cesium silver gold telluride Cs2AgAuTe2 (P-6m2, #187)
functional: r2SCAN+rVV10
unit cell volume: 216.8 Å³
number of atoms in the cell: 6